Task: estimate the r2SCAN+rVV10 result for tetragonal Sr<sub>4</sub>BiAsO (space group #107) (300 K).
Answer: 50% thermal conductivity accumulation frequency at 100 nm grain size 55 cm-1 and 90% thermal conductivity accumulation frequency at 100 nm grain size 295 cm-1

Q: What does r2SCAN+rVV10 give for orthorhombic BaCuSn<sub>2</sub>Se<sub>4</sub> (space group #63)?
A: The V<sub>zz</sub> at the Ba nucleus is 3.88 ×10²¹ V/m², the EFG asymmetry parameter η at the Ba site is 0.44, the magnitude of e²qQ/h at the Ba site is 22.2 MHz, the highest-frequency Ba NQR line is 11.4 MHz, the V<sub>zz</sub> at the Cu nucleus is -2.37 ×10²¹ V/m² and the EFG asymmetry parameter η at the Cu site is 0.18.